Simulation summary

crystal  symmetry  functional  result
RbLi2As  R3m, no. 160  GGA-PBEsol  unit cell volume (hexagonal axes, 12 atoms) 319.3 Å³
La5Rh15B4  P4/mmm, no. 123  r²SCAN  unit cell volume (Z = 1) 378.0 Å³